First-principles data

compound & symmetry & theory & result \\
\hline
SrRu3O9 & P21/m & DFT-r2SCAN & second-order elastic constant C44 61.6 GPa; second-order elastic constant C55 113 GPa; second-order elastic constant C66 85.8 GPa; second-order elastic constant C15 -8.4 GPa; second-order elastic constant C25 10.5 GPa; second-order elastic constant C35 -2.7 GPa \\
Al6Mn6Ti & Imm2 & DFT-r2SCAN & second-order elastic constant C11 259 GPa; second-order elastic constant C12 24.1 GPa; second-order elastic constant C13 24.2 GPa; second-order elastic constant C22 212 GPa; second-order elastic constant C23 51.3 GPa; second-order elastic constant C33 194 GPa \\
VO2(M2) & C2/m & r2SCAN+U & second-order elastic constant C44 138 GPa; second-order elastic constant C55 98.7 GPa; second-order elastic constant C66 123 GPa; second-order elastic constant C15 29.2 GPa; second-order elastic constant C25 25.9 GPa; second-order elastic constant C35 34.5 GPa \\
Ba6IrPd & C2/m & r2SCAN+rVV10 & second-order elastic constant C44 6.0 GPa; second-order elastic constant C55 12.4 GPa; second-order elastic constant C66 6.7 GPa; second-order elastic constant C15 -2.7 GPa; second-order elastic constant C25 0.3 GPa; second-order elastic constant C35 -0.8 GPa \\
Sr3C3Te & P-6m2 & DFT-r2SCAN & second-order elastic constant C11 82.0 GPa; second-order elastic constant C12 52.3 GPa; second-order elastic constant C13 18.4 GPa; second-order elastic constant C33 95.2 GPa; second-order elastic constant C44 26.0 GPa \\
C32H32N2 & P-1 & r2SCAN+rVV10 & second-order elastic constant C11 18.7 GPa; second-order elastic constant C12 11.1 GPa; second-order elastic constant C13 11.7 GPa; second-order elastic constant C22 20.0 GPa; second-order elastic constant C23 13.9 GPa; second-order elastic constant C33 17.0 GPa \\
NiV3P4 & Pm & DFT-r2SCAN & second-order elastic constant C44 90.7 GPa; second-order elastic constant C55 135 GPa; second-order elastic constant C66 140 GPa; second-order elastic constant C15 -10.6 GPa; second-order elastic constant C25 -6.5 GPa; second-order elastic constant C35 2.4 GPa \\
Ag3BiF6 & P21/c & DFT-r2SCAN & second-order elastic constant C44 7.6 GPa; second-order elastic constant C55 7.1 GPa; second-order elastic constant C66 8.7 GPa; second-order elastic constant C15 3.1 GPa; second-order elastic constant C25 3.3 GPa; second-order elastic constant C35 8.8 GPa \\
C11H18N4S3 & P21 & r2SCAN+rVV10 & second-order elastic constant C44 6.6 GPa; second-order elastic constant C55 6.6 GPa; second-order elastic constant C66 9.7 GPa; second-order elastic constant C15 0.0 GPa; second-order elastic constant C25 1.5 GPa; second-order elastic constant C35 -1.6 GPa \\
C14H14CuN4O6 & P-1 & r2SCAN+rVV10 & second-order elastic constant C45 -1.6 GPa; second-order elastic constant C46 -3.1 GPa; second-order elastic constant C56 -2.4 GPa \\
TiSnP2O8 & P21/m & r2SCAN+rVV10 & second-order elastic constant C44 43.9 GPa; second-order elastic constant C55 36.2 GPa; second-order elastic constant C66 12.5 GPa; second-order elastic constant C15 20.3 GPa; second-order elastic constant C25 23.6 GPa; second-order elastic constant C35 20.8 GPa \\
C22H34MnN6O12 & P-1 & r2SCAN+rVV10 & second-order elastic constant C44 9.6 GPa; second-order elastic constant C55 9.9 GPa; second-order elastic constant C66 6.7 GPa; second-order elastic constant C14 1.3 GPa; second-order elastic constant C15 -2.9 GPa; second-order elastic constant C16 3.2 GPa \\
GaFe5V4 & P4/mmm & DFT-r2SCAN & second-order elastic constant C11 207 GPa; second-order elastic constant C12 52.3 GPa; second-order elastic constant C13 66.5 GPa; second-order elastic constant C33 249 GPa; second-order elastic constant C44 98.3 GPa; second-order elastic constant C66 110 GPa \\
Pd4AgTe & P21/m & DFT-r2SCAN & second-order elastic constant C46 -1.8 GPa \\
Bi2Sr2O2Te3 & C2/m & r2SCAN+rVV10 & second-order elastic constant C11 46.3 GPa; second-order elastic constant C12 25.6 GPa; second-order elastic constant C13 25.6 GPa; second-order elastic constant C22 82.7 GPa; second-order elastic constant C23 18.6 GPa; second-order elastic constant C33 79.7 GPa \\
Sr2FeC2N2 & Ibam & DFT-r2SCAN & second-order elastic constant C11 207 GPa; second-order elastic constant C12 90.5 GPa; second-order elastic constant C13 57.0 GPa; second-order elastic constant C22 126 GPa; second-order elastic constant C23 31.5 GPa; second-order elastic constant C33 295 GPa \\
In5Rh2Sc4 & P2/m & DFT-r2SCAN & second-order elastic constant C11 143 GPa; second-order elastic constant C12 49.6 GPa; second-order elastic constant C13 54.8 GPa; second-order elastic constant C22 110 GPa; second-order elastic constant C23 57.5 GPa; second-order elastic constant C33 144 GPa \\
HfMn2Te4 & C2/m & r2SCAN+rVV10 & second-order elastic constant C11 81.3 GPa; second-order elastic constant C12 31.8 GPa; second-order elastic constant C13 31.9 GPa; second-order elastic constant C22 81.8 GPa; second-order elastic constant C23 20.3 GPa; second-order elastic constant C33 92.1 GPa \\
Al3Co & C2/m & DFT-r2SCAN & second-order elastic constant C11 243 GPa; second-order elastic constant C12 73.8 GPa; second-order elastic constant C13 67.5 GPa; second-order elastic constant C22 268 GPa; second-order elastic constant C23 65.1 GPa; second-order elastic constant C33 261 GPa \\
Fe5Ni6Ga & Immm & DFT-r2SCAN & second-order elastic constant C11 235 GPa; second-order elastic constant C12 163 GPa; second-order elastic constant C13 143 GPa; second-order elastic constant C22 283 GPa; second-order elastic constant C23 158 GPa; second-order elastic constant C33 230 GPa \\
ReTe2 & P-1 & r2SCAN+rVV10 & second-order elastic constant C24 0.5 GPa; second-order elastic constant C25 -0.4 GPa; second-order elastic constant C26 -3.9 GPa; second-order elastic constant C34 0.0 GPa; second-order elastic constant C35 -0.3 GPa; second-order elastic constant C36 -0.2 GPa \\
NbPS & Immm & DFT-r2SCAN & second-order elastic constant C44 69.3 GPa; second-order elastic constant C55 108 GPa; second-order elastic constant C66 83.9 GPa \\
MgAgPO4 & I-4 & DFT-r2SCAN & second-order elastic constant C11 103 GPa; second-order elastic constant C12 54.7 GPa; second-order elastic constant C13 66.1 GPa; second-order elastic constant C33 89.4 GPa; second-order elastic constant C44 20.9 GPa; second-order elastic constant C66 21.1 GPa \\
MoYSr2O6 & C2/m & r2SCAN+U & second-order elastic constant C46 -7.6 GPa \\
Ta3Bi7O18 & P1 & DFT-r2SCAN & second-order elastic constant C45 2.1 GPa; second-order elastic constant C46 11.8 GPa; second-order elastic constant C56 0.8 GPa \\
Al2Mg4Y & Cmmm & DFT-r2SCAN & second-order elastic constant C11 73.7 GPa; second-order elastic constant C12 33.6 GPa; second-order elastic constant C13 44.0 GPa; second-order elastic constant C22 90.5 GPa; second-order elastic constant C23 36.7 GPa; second-order elastic constant C33 70.7 GPa \\
CrAsS3 & Pnma & r2SCAN+rVV10 & second-order elastic constant C44 23.8 GPa; second-order elastic constant C55 22.5 GPa; second-order elastic constant C66 41.2 GPa \\
RhAlCa2O5 & Cmc21 & DFT-r2SCAN & second-order elastic constant C11 291 GPa; second-order elastic constant C12 89.5 GPa; second-order elastic constant C13 57.4 GPa; second-order elastic constant C22 354 GPa; second-order elastic constant C23 98.0 GPa; second-order elastic constant C33 126 GPa \\
Pt3La2P & Fmmm & DFT-r2SCAN & second-order elastic constant C11 141 GPa; second-order elastic constant C12 74.2 GPa; second-order elastic constant C13 81.6 GPa; second-order elastic constant C22 202 GPa; second-order elastic constant C23 136 GPa; second-order elastic constant C33 192 GPa \\
In3AgLa3Ge2 & P-62m & DFT-r2SCAN & second-order elastic constant C11 90.8 GPa; second-order elastic constant C12 50.6 GPa; second-order elastic constant C13 47.5 GPa; second-order elastic constant C33 122 GPa; second-order elastic constant C44 48.8 GPa \\
SrNiGa4 & Cmcm & DFT-r2SCAN & second-order elastic constant C11 139 GPa; second-order elastic constant C12 33.0 GPa; second-order elastic constant C13 57.6 GPa; second-order elastic constant C22 109 GPa; second-order elastic constant C23 33.0 GPa; second-order elastic constant C33 115 GPa \\
Li7P3S11 & P-1 & DFT-r2SCAN & second-order elastic constant C45 3.0 GPa; second-order elastic constant C46 1.3 GPa; second-order elastic constant C56 -2.3 GPa \\